Simulation summary

formula	space group	system	functional	remark	γ_surf [J/m^2]
SrPdSi	P213	(001) surface, 9.7 Å film	SCAN+rVV10	doubtful: it includes the strain energy of another functional's geometry	1.3
WO3	I41md	(213) surface	r²SCAN+U	-	0.5
CaSn4Te5	P4/mmm, tetragonal	(101) surface plane	r²SCAN+rVV10	-	0.4
Cd3Hg2STe4	R3m, rhombohedral	(11-20) surface plane, thickness t = 9.0 Å	LDA	doubtful: it includes the strain energy of another functional's geometry	0.3
BaCdOS	P6_3mc, hexagonal	(11-20) surface plane, thickness t = 8.3 Å	SevenNet-0 (machine-learned potential)	-	0.4
Cu5Sn7	I4mm, tetragonal	(103) surface plane	r2SCAN	-	0.4
Zn2AsI	Pna2_1, orthorhombic	(010) surface plane	r²SCAN+rVV10	-	0.5
NaNbS6	Cc, monoclinic	(130) surface plane	r²SCAN+rVV10	-	0.3
AuZn5	P-62m	(0001) surface	r2SCAN	-	0.7
Li2Ta4O11	R-3c, rhombohedral	(11-20) surface plane	r2SCAN	-	1.1
Fe3Co4	I4/mmm, tetragonal	(101) surface plane, thickness t = 8.3 Å	MACE-MPA-0 (machine-learned potential)	-	2.6
PrRhIn4	Cmcm	(010) surface, another cut	r²SCAN+rVV10	-	1.2
Cu2MgZrS4	I-4, tetragonal	(112) surface plane	r2SCAN	-	0.6
Ti3InS6	R-3, rhombohedral	(11-20) surface plane, thickness t = 8.7 Å	r²SCAN+D3(BJ)-ATM	-	0.6
Pt5Au4	I4/mmm	(110) surface	r2SCAN	-	1.4
LaAuZn3	Cmcm, orthorhombic	(110) surface plane, outermost layer Au, subsurface La	r2SCAN	-	1.0
Pd4B	C2/c, monoclinic	(100) surface plane	RPBE	-	1.1
ScAl7O12	R3c	(01-12) surface	r2SCAN	-	2.0
ReRu3	P6_3/mmc, hexagonal	(20-21) surface plane	r2SCAN	-	3.3
VO	Pmmn	(010) surface	r²SCAN+U	-	1.4
Sc6Ru5Co	Immm, orthorhombic	(001) surface plane, thickness t = 13.4 Å	MACE-MPA-0 (machine-learned potential)	-	1.8
SnGe2Se2Te	Cmc2_1, orthorhombic	(110) surface plane, thickness t = 11.4 Å	SCAN	doubtful: it includes the strain energy of another functional's geometry	0.1
Sc5Ge2Te2	Cmce	(001) surface, ending in 2 Sc over Ge	r2SCAN	-	1.1
CsOsO3N	Pnma	(100) surface	r2SCAN	-	0.2
Ca4Bi2O	I4/mmm	(110) surface, ending in half a plane of Ca over Ca2Bi2O	r²SCAN+rVV10	-	0.9
K2NaSbCl6	P21/c	(11-1) surface	r2SCAN	-	0.2
Zn4BeS5	I-4m2	(101) surface	r2SCAN	-	0.7
BaLa2Ta2N6	I4/mmm, tetragonal	(103) surface plane	r2SCAN	-	1.0
ErWB4	P6/mmm, hexagonal	(10-13) surface plane	r2SCAN	-	2.2
Mg4NiRh	I422	(321) surface, no spin	r²SCAN+rVV10	-	1.4
CaMnSn	P4/nmm, tetragonal	(100) surface plane, outermost layer half a layer of CaMnSn, subsurface CaMnSn	r2SCAN	-	1.2
Y6CoBi2	P-62m, hexagonal	(21-30) surface plane, non-spin-polarized	r2SCAN	-	0.9